Computed values

r2SCAN with HSE06 band edges run on bismuth molybdenum oxide (Bi14Mo5O36) (C2, #5), point defect Vac_Bi, Wyck. 4c, x/a = 0.24, y/b = 0.0, z/c = 0.81 (remark: further charges may be stable) finished: ε(+1/-3) − E_v = 1.56 eV, E_c − ε(+1/-3) = 2.08 eV
r2SCAN+rVV10 with HSE06 band edges run on BaSb2F12 (P-1, #2), point defect F_i finished: ε(+1/0) − E_v = 1.91 eV, E_c − ε(+1/0) = 5.48 eV, ε(0/-1) − E_v = 3.00 eV, E_c − ε(0/-1) = 4.38 eV
HSE06 run on β-B2O3, point defect Si_B finished: ε(+1/-1) − E_v = 6.26 eV, E_c − ε(+1/-1) = 4.38 eV
r2SCAN with HSE06 band edges run on Zn2SnO4 (Cmmm), Al on Sn's site finished: ε(0/-1) − E_v = 1.12 eV, E_c − ε(0/-1) = 1.37 eV
HSE06 run on α-Li3BO3, point defect Vac_B (remark: further charges may be stable) finished: ε(+2/+1) − E_v = 0.29 eV, E_c − ε(+2/+1) = 6.98 eV, ε(+1/0) − E_v = 2.42 eV, E_c − ε(+1/0) = 4.85 eV, ε(0/-1) − E_v = 2.57 eV, E_c − ε(0/-1) = 4.70 eV
r2SCAN with HSE06 band edges run on BiMg2O2(PO4) (Pnma, #62), point defect Ho_Bi (remark: 4f levels left out) finished: ε(+1/0) − E_v = 1.02 eV, E_c − ε(+1/0) = 4.06 eV
r2SCAN with HSE06 band edges run on calcium lanthanum niobium oxide (Ca2LaNbO6) (Pc, #7), point defect Zr_La (remark: further charges may be stable) finished: ε(+1/0) − E_v = 4.16 eV, E_c − ε(+1/0) = 0.94 eV
DD-RSH-CAM run on Na2Te2O5 (C2/c), Pr on Na's site, site 8f at 0.17 0.01 0.71 (remark: further charges may be stable; 4f levels left out) finished: ε(+2/0) − E_v = 3.48 eV, E_c − ε(+2/0) = 1.92 eV
DD-RSH-CAM run on huanzalaite (MgWO4), point defect H_i (remark: further charges may be stable) finished: ε(+1/0) − E_v = 4.64 eV, E_c − ε(+1/0) = 1.53 eV
HSE06 run on GaVO4 (Cmcm), N on O's site, site 8g at 0.23 0.98 0.25 (remark: further charges may be stable) finished: ε(0/-1) − E_v = 2.28 eV, E_c − ε(0/-1) = 2.48 eV
r²SCAN run on Ge33.33O66.67 glass (at.%), point defect H_O, site-averaged (remark: the same calculation in HSE06 failed its lab check; a learned potential made the glass) finished: ε(+1/0) − E_v = 2.82 eV, ε(0/-1) − E_v = 2.97 eV, ε(+1/-1) − E_v = 2.90 eV
HSE06 run on Ca5SeS4 (C2/m, #12), point defect F_Se finished: ε(+1/0) − E_v = 3.18 eV, E_c − ε(+1/0) = 0.05 eV